First-principles data

tetragonal TaGeP (P4/nmm, tetragonal); WC; unit cell volume (Z = 2) 94.55 Å³; volume per atom 15.76 Å³
ZnInNO (Pmc21); GGA-PBEsol; unit cell volume (Z = 2) 109.2 Å³
rhombohedral ordered CdSe0.8Te0.2 (R3m, rhombohedral); GGA-PBEsol; unit cell volume (hexagonal axes) 881.5 Å³; number of atoms in the cell 30
hexagonal Mn3N (P6322, hexagonal); SevenNet-l3i5 (machine-learned potential); unit cell volume 84.43 Å³; number of atoms in the cell 8
orthorhombic LaYO3 (Imma, orthorhombic); HSE; unit cell volume 307.2 Å³; number of formula units Z 4
orthorhombic Cs2KTe3 (Cmcm, orthorhombic); r²SCAN+rVV10; unit cell volume (24 atoms) 1138 Å³
rhombohedral BaPb3 (R-3m, rhombohedral); r²SCAN; unit cell volume (hexagonal axes) 1233 Å³; number of formula units Z 9
D03 Fe3Si; r²SCAN; unit cell volume (Z = 4) 177.6 Å³; volume per atom 11.10 Å³
orthorhombic MnTiO2Br2 (Pmm2, orthorhombic); rev-vdW-DF2; unit cell volume 111.9 Å³; number of formula units Z 1
cubic Nb3VFe4Sb4 (P-43m, cubic); GGA-PBEsol; unit cell volume (12 atoms) 200.4 Å³
orthorhombic Na3PuO4(OH)2 (Fdd2, orthorhombic); r²SCAN; unit cell volume (Z = 8) 1203 Å³
monoclinic Ca3RhCu (P21/m, monoclinic); r²SCAN; unit cell volume (Z = 2) 246.9 Å³; volume per atom 24.69 Å³
rhombohedral Ra2BiTaO6 (R3, rhombohedral); HSE; unit cell volume (hexagonal axes) 546.0 Å³; number of atoms in the cell 30; volume per atom 18.20 Å³
Hf2TiN3 (P-3m1); PET-MAD-S 1.6 (machine-learned potential); unit cell volume 65.88 Å³; number of formula units Z 1
tetragonal AgBi7O8Cl8 (P4mm, tetragonal); HSE06+D3; unit cell volume (24 atoms) 429.8 Å³
triclinic SnZrSiGeO7 (P1, triclinic); HSE; unit cell volume 146.3 Å³; number of formula units Z 1
tetragonal Cu2BeSnTe4 (I-42m, tetragonal); r²SCAN+rVV10; unit cell volume (16 atoms) 425.8 Å³; volume per atom 26.61 Å³
monoclinic As2TeSe2 (C2/m, monoclinic); r²SCAN+rVV10; unit cell volume 522.6 Å³; number of atoms in the cell 20; volume per atom 26.13 Å³
delafossite ScCuO2 (R-3m, rhombohedral); PET-OMAD-S (machine-learned potential); unit cell volume (hexagonal axes) 150.6 Å³; number of formula units Z 3
triclinic AlIn5P5As (P1, triclinic); GGA-PBE; unit cell volume (Z = 1) 310.3 Å³
hexagonal NaLiS2 (P63/mmc, hexagonal); r²SCAN; unit cell volume 154.8 Å³; number of formula units Z 2
tetragonal Ga3PAs2 (I-4m2, tetragonal); GFN1-xTB (tight binding); unit cell volume (Z = 2) 281.7 Å³
monoclinic ordered Hf0.5Ti0.5Si (P21/m, monoclinic); PET-OMat-S (machine-learned potential); unit cell volume 129.0 Å³; number of atoms in the cell 8
ZrMo3Co3NiSi4 (P1); r²SCAN; unit cell volume (Z = 1) 150.6 Å³
monoclinic ZrGe3S2Se6 (Pm, monoclinic); HSE06+D3(BJ); unit cell volume (Z = 1) 264.2 Å³
tetragonal Co2NiSi6 (I4/mmm, tetragonal); PET-OMat-S (machine-learned potential); unit cell volume (18 atoms) 231.8 Å³; volume per atom 12.88 Å³
hexagonal SrSi2 (P63/mmc, hexagonal); PET-OMat-S (machine-learned potential); unit cell volume (6 atoms) 141.1 Å³
tetragonal MgFeCu2N (P4/mmm, tetragonal); r²SCAN; unit cell volume (5 atoms) 60.30 Å³; volume per atom 12.06 Å³
HfTaNb2C4 (Cmmm); GGA-PBEsol; unit cell volume (Z = 2) 180.2 Å³
rhombohedral InGa3P2As2 (R3m, rhombohedral); r²SCAN; unit cell volume (hexagonal axes, 24 atoms) 548.0 Å³
orthorhombic In2BAs2Sb (Imm2, orthorhombic); r²SCAN; unit cell volume (12 atoms) 295.2 Å³
tetragonal NaSrHfNbO6 (P42/mmc, tetragonal); GGA-PBEsol; unit cell volume (20 atoms) 260.8 Å³